First-principles data

Formula & Symmetry & Case & Theory & Result \\
\hline
Cu2 La1 Pt1 & R3m, No. 160 & - & r2SCAN & distance to the convex hull 95 meV atom⁻¹; energy of cohesion 4.89 eV/atom; density of states at the Fermi level 0.39 per eV per atom; bare Sommerfeld coefficient 3.68 mJ/(mol K²); calculated density 9.83 g/cm^3; spin-orbit-corrected formation energy per atom -0.526 eV/atom \\
Ge4 Ni7 Y3 & C2/m, No. 12 & - & r2SCAN & distance to the convex hull 43 meV atom⁻¹; energy of cohesion 4.92 eV/atom; density of states at the Fermi level 0.62 per eV per atom; bare Sommerfeld coefficient 20.3 mJ/(mol K²); calculated density 7.58 g/cm^3 \\
Au1 Bi2 Gd1 O6 & P2/m, No. 10 & - & r2SCAN & heat capacity at 50 K and constant volume 54 J/(mol K); heat capacity at 100 K and constant volume 107 J/(mol K); heat capacity at 200 K and constant volume 175 J/(mol K); heat capacity at 298 K and constant volume 207 J/(mol K); heat capacity at 600 K and constant volume 237 J/(mol K); heat capacity at 1000 K and constant volume 245 J/(mol K) \\
C1 N3 Ti2 V2 & Cmmm, No. 65 & - & PBEsol+DMFT & γ 15.560 mJ/(mol K²) \\
Co3 Ni2 Pt1 & P2/m, No. 10 & +2.25% uniaxial deformation along [010] & PBEsol+DMFT & γ 112.74 mJ/(mol K²) \\
Mn2 S4 Ti1 & C2/m, No. 12 & - & r2SCAN & heat capacity at 50 K and constant volume 35.0 J/(mol K); heat capacity at 100 K and constant volume 92.4 J/(mol K); heat capacity at 200 K and constant volume 144.2 J/(mol K); heat capacity at 298 K and constant volume 159.6 J/(mol K); heat capacity at 600 K and constant volume 170.8 J/(mol K); heat capacity at 1000 K and constant volume 172.9 J/(mol K) \\
Bi2 La4 Sb1 Se1 & P2/m, No. 10 & - & r2SCAN+rVV10 & distance to the convex hull 10 meV atom⁻¹; energy of cohesion 5.03 eV/atom; density of states at the Fermi level 0.31 per eV per atom; bare Sommerfeld coefficient 5.84 mJ/(mol K²); calculated density 7.19 g/cm^3; spin-orbit-corrected formation energy per atom -1.590 eV/atom \\
As2 C3 Y8 & C2/m, No. 12 & - & r2SCAN & distance to the convex hull 121 meV atom⁻¹; energy of cohesion 5.46 eV/atom; density of states at the Fermi level 0.47 per eV per atom; bare Sommerfeld coefficient 14.4 mJ/(mol K²); calculated density 4.73 g/cm^3 \\
ScAl2N3 & Cmc21 & - & r2SCAN, harmonic & ω$_{upper}$/ω$_{lower}$ of the lowest phonon gap (r2SCAN, 1 if none) 1.01; zero-point vibrational energy (ZPVE) from the r2SCAN meta-GGA 88.6 meV atom⁻¹; r2SCAN vibrational entropy at 298 K 73.8 J/(mol K) \\
Ga6 Y1 Zn6 & Immm, No. 71 & - & r2SCAN & distance to the convex hull 91 meV atom⁻¹; energy of cohesion 2.42 eV/atom; density of states at the Fermi level 0.26 per eV per atom; bare Sommerfeld coefficient 8.1 mJ/(mol K²); calculated density 6.91 g/cm^3 \\
C4 Ta1 Ti2 V3 & P-3m1, No. 164 & - & PBEsol+DMFT & γ 23.12 mJ/(mol K²) \\
Ru1 Zn3 & I4/mmm, No. 139 & - & PBEsol+DMFT & γ 5.084 mJ/(mol K²) \\
Ga1 Nb1 Ta2 & P4/mmm, No. 123 & - & r2SCAN & distance to the convex hull 88 meV atom⁻¹; energy of cohesion 6.49 eV/atom; density of states at the Fermi level 0.41 per eV per atom; bare Sommerfeld coefficient 3.84 mJ/(mol K²); calculated density 12.74 g/cm^3; spin-orbit-corrected formation energy per atom -0.198 eV/atom \\
As6 Ba1 Pb8 & R-3, No. 148 & - & r2SCAN+rVV10 & distance to the convex hull 16 meV atom⁻¹; energy of cohesion 3.31 eV/atom; density of states at the Fermi level 0.03 per eV per atom; bare Sommerfeld coefficient 1.1 mJ/(mol K²); calculated density 8.19 g/cm^3; spin-orbit-corrected formation energy per atom -0.235 eV/atom \\
Pt2 Zr1 & Pnma, No. 62 & - & r2SCAN & distance to the convex hull 60 meV atom⁻¹; energy of cohesion 6.78 eV/atom; density of states at the Fermi level 0.30 per eV per atom; bare Sommerfeld coefficient 2.10 mJ/(mol K²); calculated density 15.55 g/cm^3; spin-orbit-corrected formation energy per atom -1.068 eV/atom \\
C3 Cr1 Hf1 Ta2 & R3m, No. 160 & - & PBEsol+DMFT & γ 22.743 mJ/(mol K²) \\
Se1 Ti1 & Pnma, No. 62 & - & PBEsol+DMFT & γ 3.206 mJ/(mol K²) \\
SrCuCrS3 & Cmcm & - & r2SCAN & heat capacity at 50 K and constant volume 34.8 J/(mol K); heat capacity at 100 K and constant volume 83.4 J/(mol K); heat capacity at 200 K and constant volume 125.4 J/(mol K); heat capacity at 298 K and constant volume 138.0 J/(mol K); heat capacity at 600 K and constant volume 146.4 J/(mol K); heat capacity at 1000 K and constant volume 148.8 J/(mol K) \\
Co4 Ga3 Zr2 & Cmce, No. 64 & - & r2SCAN & distance to the convex hull 109 meV atom⁻¹; energy of cohesion 4.63 eV/atom; density of states at the Fermi level 0.62 per eV per atom; bare Sommerfeld coefficient 13.23 mJ/(mol K²); calculated density 8.13 g/cm^3 \\
Ge3 N2 Sr7 & Cmmm, No. 65 & - & r2SCAN & distance to the convex hull 55 meV atom⁻¹; energy of cohesion 3.47 eV/atom; density of states at the Fermi level 0.21 per eV per atom; bare Sommerfeld coefficient 6.0 mJ/(mol K²); calculated density 4.38 g/cm^3 \\
As2 Co1 Cu1 Hf4 & Pm, No. 6 & - & r2SCAN & distance to the convex hull 36 meV atom⁻¹; energy of cohesion 5.70 eV/atom; density of states at the Fermi level 0.52 per eV per atom; bare Sommerfeld coefficient 9.84 mJ/(mol K²); calculated density 11.87 g/cm^3; spin-orbit-corrected formation energy per atom -0.729 eV/atom \\
Bi2 Hg1 Sn1 & I-42d, No. 122 & - & r2SCAN+rVV10 & distance to the convex hull 145 meV atom⁻¹; energy of cohesion 2.18 eV/atom; density of states at the Fermi level 0.14 per eV per atom; bare Sommerfeld coefficient 1.32 mJ/(mol K²); calculated density 8.11 g/cm^3; spin-orbit-corrected formation energy per atom 0.125 eV/atom \\
Ag8 Mg2 Sn1 & C2/m, No. 12 & - & r2SCAN & distance to the convex hull 27 meV atom⁻¹; energy of cohesion 2.76 eV/atom; density of states at the Fermi level 0.26 per eV per atom; bare Sommerfeld coefficient 6.8 mJ/(mol K²); calculated density 8.63 g/cm^3; spin-orbit-corrected formation energy per atom -0.068 eV/atom \\
La2 Ru1 Zn3 & R-3m, No. 166 & - & r2SCAN & distance to the convex hull 95 meV atom⁻¹; energy of cohesion 3.39 eV/atom; density of states at the Fermi level 0.78 per eV per atom; bare Sommerfeld coefficient 11.10 mJ/(mol K²); calculated density 8.04 g/cm^3 \\